First-principles data

- Ca8Bi3Sb3 [#5], T = 600 K: r2SCAN+rVV10 (remark: metallic, and in good metals electrons carry most of the heat; the lattice part leaves out scattering by electrons, so may be too high) lattice thermal conductivity (a) 0.58 W/(m K), lattice thermal conductivity (b) 0.56 W/(m K), lattice thermal conductivity (c) 0.56 W/(m K)